Computed values

In3GaSe2S2 in Cm, neutral In vacancy (next to 1 Ga, 1 S and 2 Se), 24-atom cell | optB86b-vdW | total spin magnetic moment of the cell: 0.947 μB | maximum local spin moment: 0.149 μB
arsenopyrite-type rhodium diantimonide | r²SCAN | shear modulus: 68.4 GPa | modulus of elasticity: 171 GPa | Poisson ratio: 0.25 | calculated density: 8.65 g/cm³ | hydrostatic bulk modulus: 113 GPa | universal anisotropy factor AU: 0.75; vs measured: density = 9 g/cm³ (X-ray density)
FeSe4O10 in Pnc2 | r²SCAN+U | energy above the hull (EAH): 98 meV atom⁻¹ | calculated density: 4.18 g/cm³
Ga9Pt2Ba3 in Immm, orthorhombic | r²SCAN | ⟨V_Bader⟩(Ba): 27.1 Å^3 | ⟨V_Bader⟩(Pt): 25.9 Å^3 | ⟨V_Bader⟩(Ga): 20.7 Å^3
ordered Sn0.25Ge0.75Se0.75Te0.125S0.125 in Imm2, orthorhombic | BLYP (remark: doubtful: it includes the strain energy of another functional's geometry) | formation energy from the elements: -0.2 eV per atom
GaRh3La2Si4 in P-4m2, tetragonal | r²SCAN | unscreened free-carrier plasma energy ħω_p: 4.19 eV | smallest principal Drude plasma energy ħω_p: 2.48 eV | ħω of the lowest plasmon: 15.68 eV | plasmonic quality factor −ε1/ε2 at 633 nm: 0.08 | αs (opaque sample): 43 % | VLT (10 nm film): 33 %
platinum ditelluride (PtTe2) in P-3m1, trigonal, +0.5% strain applied along the [11-20] axis | LDA | density of states N(E) averaged over approximately EF ± 0.2 eV: 0.426 states/eV per atom | average electron speed at the Fermi level: 6.014 10⁵ m/s | energy difference ΔE with respect to the unstrained lattice: 0.154 meV atom⁻¹ | σ (uniaxial, tension positive): 0.508 GPa
ZnPdC4N4 in P4_2/mcm, tetragonal, under 3 GPa pressure | r²SCAN | harmonic mean of the directional hole effective masses: 5.968 mₑ
ordered Mg0.5Hg0.25Zn0.25S in I-42m, tetragonal, missing Zn atom, growth conditions most conducive to defect formation | r²SCAN with HSE06 band edges (remark: further charges may be stable) | formation energy in the +4 charge state with the Fermi level at the valence band maximum: 0.57 eV | formation energy in the +3 charge state with the Fermi level at the valence band maximum: 0.72 eV | formation energy in the +2 charge state with the Fermi level at the valence band maximum: 0.54 eV | formation energy in the 0 charge state with the Fermi level at the valence band maximum: 2.24 eV | formation energy in the -1 charge state with the Fermi level at the valence band maximum: 3.63 eV | formation energy in the -2 charge state with the Fermi level at the valence band maximum: 5.09 eV
TlRbS in Pnma, orthorhombic | r²SCAN+rVV10 | E(VB) − E(VB−1): 0.00 eV
AgPrBaSe2S in Cmcm, orthorhombic | r²SCAN+rVV10 (remark: 4f levels left out) | calculated Eg^dir: 1.99 eV
Ga2Co11Ba6O26 in P-3m1, trigonal | r²SCAN+U | magnetization: 0.15 T
CdK4Cs2P2Te in R-3m, rhombohedral | HSE | calculated band gap: 1.6 eV
1T-hafnium disulfide in P-3m1, trigonal | r²SCAN+rVV10 shifted to the HSE06 gap | calculated energy difference ΔE (absorption onset minus band gap): 0.93 eV | direct-transition absorption onset at α = 10 × 10⁴ cm⁻¹: 2.90 eV | 589 nm absorption coefficient due to k-conserving transitions: 0.00 per μm | ideal solar cell efficiency η (thickness L = 0.5 μm, direct absorption): 4.5 %
hexagonal Ti2GaC(0001) on L12 ScRh3(111) | r²SCAN+rVV10 | work of separation (WoS): 4.87 J m-2 | smallest cross-interface atomic separation: 2.48 Å | contact potential: 0.29 eV
Sn3Ir2Ti3 in P-62m, hexagonal | r²SCAN | optical dielectric constant (real part, 633 nm): 6.5 | optical dielectric constant (imaginary part, 633 nm): 30
Zn2Zr4O in C2/m, monoclinic | r²SCAN | rms vibrational amplitude of zirconium along a single axis at T = 298 K: 0.075 Å | rms vibrational amplitude of zinc along a single axis at T = 298 K: 0.091 Å | rms vibrational amplitude of oxygen along a single axis at T = 298 K: 0.075 Å
AlLuC in Cmcm, orthorhombic | PET-MAD-S 1.6 (machine-learned potential) | formation energy from the elements: -0.6 eV per atom
Y2HoSmN4 in P2/m, monoclinic | r²SCAN | density-of-states mass of conduction electrons: 0.53 mₑ | effective DOS Nc (T = 300 K): 9.7e+18 per cm³ | energy separation to the next conduction band: 0.00 eV | mh*: 0.50 mₑ | DOS effective mass m*_DOS (holes): 1.1 mₑ | NV (300 K): 2.7e+19 per cm³
NiMnO2F2 in P2/c | r²SCAN+U | first-neighbor distance r(Mn–O): 1.81 Å | first-neighbor distance r(Ni–O): 1.97 Å | first-neighbor distance r(Mn–F): 1.98 Å
zincblende cobalt(II) oxide | the relaxation of a second structure type (r²SCAN) | calculated Kohn–Sham gap of the NaCl-type polymorph relative to the original structure: 0.21 eV | ΔV/V0 (original phase → B1): -17.0 %
InMg2BiO6 in R3, rhombohedral | r²SCAN | Pugh ratio (K/G): 1.87 | speed of sound (longitudinal): 6.17 km s⁻¹ | transverse speed of sound: 3.45 km s⁻¹ | mean acoustic wave velocity: 3.84 km s⁻¹ | θD: 503 K | glass limit of κ_lat: 1.4 W/mK
ordered Cd0.5Zn0.5S in Pmc2_1, orthorhombic, missing Cd atom, growth conditions most conducive to defect formation | r²SCAN with HSE06 band edges (remark: further charges may be stable) | formation energy in the +4 charge state with the Fermi level at the valence band maximum: 1.88 eV | formation energy in the +2 charge state with the Fermi level at the valence band maximum: 1.18 eV | formation energy in the 0 charge state with the Fermi level at the valence band maximum: 2.55 eV | formation energy in the -1 charge state with the Fermi level at the valence band maximum: 3.20 eV | formation energy in the -2 charge state with the Fermi level at the valence band maximum: 4.36 eV
ScY2LaTe4 in P2/m, monoclinic | r²SCAN+rVV10 | La-5d N(EF) per eV per La atom: 0.83 | La-4f N(EF) per eV per La atom: 0.24 | Y-4d N(EF) per eV per Y atom: 0.89 | Sc-3d N(EF) per eV per Sc atom: 1.66 | Te-5s N(EF) per eV per Te atom: 0.008 | Te-5p N(EF) per eV per Te atom: 0.076
VSb2/CdZnTe2(110) stack | r²SCAN | specific interface energy γi: 0.53 J m-2
Mn2Ba2O5 in Cmcm, orthorhombic | r²SCAN+U | formation energy from the elements: -2.5 eV per atom
Pd4Si in Fdd2, orthorhombic | r²SCAN | second-order elastic constant C11: 184 GPa | second-order elastic constant C12: 182 GPa | second-order elastic constant C13: 127 GPa | second-order elastic constant C22: 206 GPa | second-order elastic constant C23: 142 GPa | second-order elastic constant C33: 177 GPa
Ga2GeTe in I-42d, tetragonal | HSE06 with spin–orbit coupling | Seebeck coefficient α at 600 K without doping: -539 μV/K | Seebeck coefficient α at 900 K without doping: -364 μV/K
NaK2AsO4 in P2_1/m, monoclinic | r²SCAN | EFG tensor eigenvalue Vzz for Na: 0.60 ×10²¹ V/m² | η of the EFG at Na: 0.39 | magnitude of the Na quadrupole coupling constant: 1.51 MHz | highest Na NQR frequency: 0.776 MHz | EFG tensor eigenvalue Vzz for As: -1.85 ×10²¹ V/m² | η of the EFG at As: 0.43
Ac2SeTeBr2 in P-3m1, trigonal | M06-SX | atomic volume: 32 Å^3/atom
Sc2V2O7 in C2/m | r²SCAN+U | ⟨V_Bader⟩(Sc): 8.8 Å^3 | ⟨V_Bader⟩(V): 7.7 Å^3 | ⟨V_Bader⟩(O): 15.3 Å^3
B2 YIr in Pm-3m | r²SCAN | average on-site IFC (Y): 146 N/m | average on-site IFC (Ir): 110 N/m